DFT results

Na3Sc3Ga2N6 (P-6) / DFT-PBEsol / unit-cell volume 184.2 Å³ / number of atoms in the cell 14
CuCd2AlS4 (I-4) / r2SCAN+D4 / volume of the conventional unit cell (Z = 2) 341.0 Å³
Er4Pt3Ga (Pmm2) / DFT-r2SCAN / unit-cell volume (Z = 1) 172.7 Å³ / volume per atom 21.59 Å³
Ga4AlAs5 (I-4) / DFT (LDA) / unit cell volume 443.7 Å³ / number of formula units Z 2
marcasite-type ruthenium diphosphide (Pnnm) / CHGNet 0.3.0 (machine-learned potential) / unit cell volume 90.21 Å³ / number of formula units Z 2
ordered InCuHfSe0.5S2.5 (Pm) / PET-OMat-S (machine-learned potential) / volume of the unit cell 273.7 Å³ / number of atoms in the cell 12
BaRhAsO6 (P312) / SOGGA / unit cell volume 126.8 Å³ / number of atoms in the cell 9
CaMg7O8 (P3m1) / BEEF-vdW / conventional cell volume (Z = 1) 206.6 Å³
Mg2AsI (R3m) / PET-OMat-S+D3(BJ) (machine-learned potential) / volume of the conventional unit cell (hexagonal axes, 12 atoms) 366.5 Å³
CuNb3O8 (P2_1/c) / DFT-r2SCAN / unit-cell volume 554.9 Å³ / number of formula units Z 4 / volume per atom 11.56 Å³
Sb2S2Te (I4/mmm) / PET-OMAD-S (machine-learned potential) / cell volume (Z = 2) 246.2 Å³ / volume per atom 24.62 Å³
Ca5P8 (C2/m) / r2SCAN+rVV10 / volume of the unit cell (Z = 2) 578.2 Å³
GeSi3 (Cm) / DFT-r2SCAN / unit cell volume 331.6 Å³ / number of formula units Z 4
Ba2CuO2Br2 (I4/mmm) / r2SCAN+rVV10 / unit cell volume (Z = 2) 299.2 Å³
BaZnAlSi2 (I-4m2) / PET-MAD-S 1.6 (machine-learned potential) / unit-cell volume (Z = 2) 208.2 Å³ / volume per atom 20.82 Å³
KSnSb (P6_3mc) / r2SCAN+rVV10 / unit cell volume (6 atoms) 215.6 Å³ / volume per atom 35.94 Å³
Mg2PN3 (Cmc2_1) / DFT-PBEsol / cell volume (24 atoms) 260.0 Å³
In2Al4AsSb5 (P3m1) / DFT-HSE06 / cell volume 360.5 Å³ / number of formula units Z 1
Sc6ZnAl5 (Cmmm) / DFT-r2SCAN / volume of the conventional unit cell 458.8 Å³ / number of atoms in the cell 24
MnHfN2 (P3m1) / DFT-r2SCAN / unit cell volume (Z = 1) 49.04 Å³ / volume per atom 12.26 Å³
CoNiSi4 (R-3m) / DFT-r2SCAN / unit-cell volume (hexagonal axes) 227.4 Å³ / number of atoms in the cell 18
SrAuTeF (P4/nmm) / mBEEF / unit cell volume (Z = 2) 179.4 Å³
SrPd2In5 (Immm) / MACE-MPA-0 (machine-learned potential) / cell volume V 390.4 Å³ / number of formula units Z 2
Sc3RuGa2AlZn2 (Amm2) / DFT-PBEsol / unit cell volume (Z = 2) 306.5 Å³ / volume per atom 17.03 Å³